barium tetraborate in Pmn21, No. 31, at 600 K / r²SCAN / median free path ℓ of the phonons that carry heat 34 nm / v_median of heat-carrying phonons 3.7 km s⁻¹ / median relaxation time of heat-carrying phonons 9.2 ps
Co2MnS4 in Fd-3m, at 300 K / r²SCAN / median free path ℓ of the phonons that carry heat 120 nm / v_median of heat-carrying phonons 3.2 km s⁻¹ / median relaxation time of heat-carrying phonons 34 ps
SrGe2B2O8 in Pnma, No. 62, at 600 K / r²SCAN / median free path ℓ of the phonons that carry heat 14 nm / v_median of heat-carrying phonons 3.1 km s⁻¹ / median relaxation time of heat-carrying phonons 4.4 ps
calcium molybdate in I41/amd, No. 141, at 300 K / r²SCAN / median free path ℓ of the phonons that carry heat 11 nm / v_median of heat-carrying phonons 2.7 km s⁻¹ / median relaxation time of heat-carrying phonons 3.5 ps
AgPdCrO4 in Imma, No. 74, at 600 K / r²SCAN+U / median free path ℓ of the phonons that carry heat 5.0 nm / v_median of heat-carrying phonons 2.3 km s⁻¹ / median relaxation time of heat-carrying phonons 2.2 ps
TaB in Cmcm, at 300 K / r²SCAN / median free path ℓ of the phonons that carry heat 280 nm / v_median of heat-carrying phonons 2.2 km s⁻¹ / median relaxation time of heat-carrying phonons 95 ps
Cs3GdSb2O6 in P-3m1, No. 164, at 300 K / r²SCAN / median free path ℓ of the phonons that carry heat 35 nm / v_median of heat-carrying phonons 2.1 km s⁻¹ / median relaxation time of heat-carrying phonons 18 ps
MnRh2Te2Se2 in C2/m, No. 12, at 600 K / r²SCAN / median free path ℓ of the phonons that carry heat 8.0 nm / v_median of heat-carrying phonons 2.0 km s⁻¹ / median relaxation time of heat-carrying phonons 3.7 ps
CaAlSiO4(OH) in P212121, at 600 K / r²SCAN / median free path ℓ of the phonons that carry heat 15 nm / v_median of heat-carrying phonons 4.7 km s⁻¹ / median relaxation time of heat-carrying phonons 2.8 ps
FeAs2O6 in C2/m, No. 12, at 600 K / r²SCAN+U / median free path ℓ of the phonons that carry heat 17 nm / v_median of heat-carrying phonons 3.8 km s⁻¹ / median relaxation time of heat-carrying phonons 4.2 ps
RbPt(SO4)2 in P-1, No. 2, at 600 K / r²SCAN / median free path ℓ of the phonons that carry heat 2.4 nm / v_median of heat-carrying phonons 1.7 km s⁻¹ / median relaxation time of heat-carrying phonons 1.5 ps
double perovskite Sr2TbRuO6, at 300 K / r²SCAN / median free path ℓ of the phonons that carry heat 24 nm / v_median of heat-carrying phonons 2.8 km s⁻¹ / median relaxation time of heat-carrying phonons 8.1 ps
half-Heusler ZrNiSn in F-43m, at 300 K / r²SCAN / median free path ℓ of the phonons that carry heat 47 nm / v_median of heat-carrying phonons 2.9 km s⁻¹ / median relaxation time of heat-carrying phonons 14 ps
pyrite-type magnesium peroxide, at 600 K / r²SCAN / median free path ℓ of the phonons that carry heat 14 nm / v_median of heat-carrying phonons 4.5 km s⁻¹ / median relaxation time of heat-carrying phonons 3.5 ps
Cu2GaBSe4 in I-4, No. 82, at 600 K / r²SCAN / median free path ℓ of the phonons that carry heat 52 nm / v_median of heat-carrying phonons 2.5 km s⁻¹ / median relaxation time of heat-carrying phonons 19 ps
In2SnTe in I-42d, No. 122, at 300 K / r²SCAN+rVV10 / median free path ℓ of the phonons that carry heat 100 nm / v_median of heat-carrying phonons 1.7 km s⁻¹ / median relaxation time of heat-carrying phonons 62 ps
Sr6MgRu2O12 in C2/m, No. 12, at 600 K / r²SCAN / median free path ℓ of the phonons that carry heat 13 nm / v_median of heat-carrying phonons 3.3 km s⁻¹ / median relaxation time of heat-carrying phonons 4.0 ps
Cu3TaTe3S in R3m, No. 160, at 300 K / r²SCAN+rVV10 / median free path ℓ of the phonons that carry heat 89 nm / v_median of heat-carrying phonons 1.8 km s⁻¹ / median relaxation time of heat-carrying phonons 42 ps
Mg4NF5 in C2/m, No. 12, at 300 K / r²SCAN / median free path ℓ of the phonons that carry heat 2.8 nm / v_median of heat-carrying phonons 2.9 km s⁻¹ / median relaxation time of heat-carrying phonons 0.90 ps
GdY3O6 in C2, at 300 K / r²SCAN / median free path ℓ of the phonons that carry heat 140 nm / v_median of heat-carrying phonons 3.1 km s⁻¹ / median relaxation time of heat-carrying phonons 35 ps
ScGeTaO6 in P42nm, at 600 K / r²SCAN / median free path ℓ of the phonons that carry heat 18 nm / v_median of heat-carrying phonons 3.3 km s⁻¹ / median relaxation time of heat-carrying phonons 4.8 ps
InGeTe3 in R-3, No. 148, at 600 K / r²SCAN+rVV10 / median free path ℓ of the phonons that carry heat 17 nm / v_median of heat-carrying phonons 1.7 km s⁻¹ / median relaxation time of heat-carrying phonons 8.0 ps
ordered Mg0.5Zn0.5O in Pmc21, No. 26, at 600 K / r²SCAN / median free path ℓ of the phonons that carry heat 42 nm / v_median of heat-carrying phonons 3.2 km s⁻¹ / median relaxation time of heat-carrying phonons 12 ps
Sn3GeS4 in Pm, at 600 K / r²SCAN+rVV10 / median free path ℓ of the phonons that carry heat 7.2 nm / v_median of heat-carrying phonons 1.7 km s⁻¹ / median relaxation time of heat-carrying phonons 4.0 ps
RhTeCl in C2/m, No. 12, at 600 K / r²SCAN+rVV10 / median free path ℓ of the phonons that carry heat 18 nm / v_median of heat-carrying phonons 2.0 km s⁻¹ / median relaxation time of heat-carrying phonons 7.9 ps
GaSi3C3N in Pm, No. 6, at 300 K / r²SCAN / median free path ℓ of the phonons that carry heat 840 nm / v_median of heat-carrying phonons 5.9 km s⁻¹ / median relaxation time of heat-carrying phonons 120 ps
BaPr2Sc2O7 in P42/mnm, No. 136, at 600 K / r²SCAN / median free path ℓ of the phonons that carry heat 22 nm / v_median of heat-carrying phonons 3.0 km s⁻¹ / median relaxation time of heat-carrying phonons 7.7 ps
VAu2 in Immm, No. 71, at 300 K / r²SCAN / median free path ℓ of the phonons that carry heat 27 nm / v_median of heat-carrying phonons 2.0 km s⁻¹ / median relaxation time of heat-carrying phonons 14 ps
CdSnSbP in I212121, No. 24, at 600 K / r²SCAN+rVV10 / median free path ℓ of the phonons that carry heat 91 nm / v_median of heat-carrying phonons 1.9 km s⁻¹ / median relaxation time of heat-carrying phonons 44 ps
YBiO4 in P2/c, No. 13, at 300 K / r²SCAN / median free path ℓ of the phonons that carry heat 12 nm / v_median of heat-carrying phonons 2.6 km s⁻¹ / median relaxation time of heat-carrying phonons 4.9 ps
K2YbMgBi2 in P-4m2, No. 115, at 300 K / r²SCAN+rVV10 / median free path ℓ of the phonons that carry heat 39 nm / v_median of heat-carrying phonons 1.4 km s⁻¹ / median relaxation time of heat-carrying phonons 24 ps
ordered In0.25Al0.75As in P-43m, No. 215, at 600 K / r²SCAN / median free path ℓ of the phonons that carry heat 120 nm / v_median of heat-carrying phonons 2.5 km s⁻¹ / median relaxation time of heat-carrying phonons 46 ps